Task: estimate the r2SCAN+U+rVV10 result for Tl8Co3Cl14 [C2] (remark: the magnetic order is undecided).
Answer: net moment 0.12 μB per atom